At the DFT (r2SCAN) level, ZrPd₆Au (P4/mmm) shows a ρλ along the worst axis of 17.2 ×10⁻¹⁶ Ω m².
According to DFT (r2SCAN), Li₉SrCd₃ (C2/m) has a ρλ along the worst axis of 22.6 ×10⁻¹⁶ Ω m² and a degree of spin polarization of the current of 26 %.
At the DFT (r2SCAN) level, Nb₃Ru₄Ge (R3̄m) shows a ρλ along the worst axis of 25.4 ×10⁻¹⁶ Ω m² and a degree of spin polarization of the current of 23 %.
According to DFT (r2SCAN), Mg₄AgAu₅ (P4/mmm) has a ρλ along the worst axis of 11.6 ×10⁻¹⁶ Ω m².
At the DFT (r2SCAN) level, La₃CoGa₁₀ (Pmmm) shows a ρλ along the worst axis of 73.7 ×10⁻¹⁶ Ω m².
At the DFT (r2SCAN) level, Ag₂Au₂In (C2/m) shows a ρλ along the worst axis of 13.3 ×10⁻¹⁶ Ω m².
At the DFT (r2SCAN) level, Ca₂GaSi₂ (C2/m) shows a ρλ along the worst axis of 57.9 ×10⁻¹⁶ Ω m².
According to r2SCAN+rVV10, Y6SnSb5 (C2/m) has a ρλ along the worst axis of 41.5 ×10⁻¹⁶ Ω m².
According to DFT (r2SCAN), PaNiAs (P6̄m2) has a ρλ along the worst axis of 333 ×10⁻¹⁶ Ω m².
At the DFT (r2SCAN) level, CaMgPd₂In₄ (Amm2) shows a ρλ along the worst axis of 21.4 ×10⁻¹⁶ Ω m².
At the DFT (r2SCAN) level, GdZnTl (P6₃/mmc) shows a ρλ along the worst axis of 23.3 ×10⁻¹⁶ Ω m² and a degree of spin polarization of the current of -25 %.
At the DFT (r2SCAN) level, La2InSn5 (Pbam) shows a ρλ along the worst axis of 15.4 ×10⁻¹⁶ Ω m².
At the DFT (r2SCAN) level, Hf2NiZnN (P4/nmm) shows a ρλ along the worst axis of 135 ×10⁻¹⁶ Ω m².
At the DFT (r2SCAN) level, CrPd₄Cu (P4/mmm) shows a ρλ along the worst axis of 23.2 ×10⁻¹⁶ Ω m².
At the DFT (r2SCAN) level, TaNi2Rh (Amm2) shows a ρλ along the worst axis of 57.8 ×10⁻¹⁶ Ω m².
At the DFT (r2SCAN) level, Co₅Ir₄ (I4/mmm) shows a ρλ along the worst axis of 7.08 ×10⁻¹⁶ Ω m² and a degree of spin polarization of the current of -3 %.
At the DFT (r2SCAN) level, MgTi₂Co₂Ir₂Al (P4̄m2) shows a ρλ along the worst axis of 19.7 ×10⁻¹⁶ Ω m².
At the DFT (r2SCAN) level, EuYbSn (P63/mmc) shows a ρλ along the worst axis of 62.8 ×10⁻¹⁶ Ω m² and a degree of spin polarization of the current of 34 %.
According to DFT (r2SCAN), Sr₂AgIn₃ (Cm) has a ρλ along the worst axis of 33.3 ×10⁻¹⁶ Ω m².
According to DFT (r2SCAN), CaBi₂RhO₆ (P2₁/c) has a ρλ along the worst axis of 141 ×10⁻¹⁶ Ω m² and a degree of spin polarization of the current of -100 %.
According to DFT (r2SCAN), LaNi₂Al (P6₃/mmc) has a ρλ along the worst axis of 16.2 ×10⁻¹⁶ Ω m².
At the DFT (r2SCAN) level, Y₂TaIr₄Ge₃ (P4̄m2) shows a ρλ along the worst axis of 68.6 ×10⁻¹⁶ Ω m².
According to DFT (r2SCAN), Fe2Rh3Pd3 (Pmmm) has a ρλ along the worst axis of 10.6 ×10⁻¹⁶ Ω m² and a degree of spin polarization of the current of 33 %.
According to DFT (r2SCAN), UPt₂Si₂ (P4/nmm) has a ρλ along the worst axis of 32.0 ×10⁻¹⁶ Ω m².
At the DFT (r2SCAN) level, LuPt (Pnma) shows a ρλ along the worst axis of 22.4 ×10⁻¹⁶ Ω m².
According to DFT (r2SCAN), In₄GaBi (Immm) has a ρλ along the worst axis of 18.3 ×10⁻¹⁶ Ω m².
At the DFT (r2SCAN) level, Ba₂HfTaS₆ (R3̄m) shows a ρλ along the worst axis of 913 ×10⁻¹⁶ Ω m².
At the DFT (r2SCAN) level, Zr6Ir5Cu (Immm) shows a ρλ along the worst axis of 12.8 ×10⁻¹⁶ Ω m².
According to DFT (r2SCAN), Sc₅Rh₂ (C2/c) has a ρλ along the worst axis of 41.0 ×10⁻¹⁶ Ω m².
At the DFT (r2SCAN) level, TiMoZn6 (P4/mmm) shows a ρλ along the worst axis of 28.0 ×10⁻¹⁶ Ω m².
According to DFT (r2SCAN), La2PtSi3 (P6/mmm) has a ρλ along the worst axis of 23.8 ×10⁻¹⁶ Ω m².
At the DFT (r2SCAN) level, Nb4SiC2S (P-6m2) shows a ρλ along the worst axis of 14.0 ×10⁻¹⁶ Ω m².